Calculated properties

| formula | symmetry | method | remark | result |
|---|---|---|---|---|
| Sr2HfMnO6 | P4/mmm | DFT-PBEsol | not the ground state | volume of the conventional unit cell (10 atoms) 124.0 Å³ |
| RbSc4FeIrTe2 | P4/mmm, No. 123 | DFT-r2SCAN | - | volume of the conventional unit cell (9 atoms) 234.0 Å³; volume per atom 26.00 Å³ |
| HfSiC2 | Cm, No. 8 | DFT-PBEsol | - | volume of the conventional unit cell 406.6 Å³; number of formula units Z 8; volume per atom 12.71 Å³ |
| cubic BaZrO3 | Pm-3m | DFT-PBEsol | - | volume of the conventional unit cell (Z = 1) 73.16 Å³ |
| AlGeS3 | R-3, No. 148 | r²SCAN+D4 | - | volume of the conventional unit cell (hexagonal axes, Z = 6) 596.4 Å³ |
| V2AlC | R-3m, No. 166 | PET-OMat-S (machine-learned potential) | - | volume of the conventional unit cell (hexagonal axes, Z = 3) 147.0 Å³; volume per atom 12.25 Å³ |
| Cd5ZnSe2Te4 | P3m1 | SCAN+rVV10 | - | volume of the conventional unit cell (Z = 1) 375.1 Å³ |
| Cs4CrSnBr12 | R-3m, No. 166 | MACE-MPA-0 (machine-learned potential) | - | volume of the conventional unit cell (hexagonal axes) 2081 Å³; number of atoms in the cell 54 |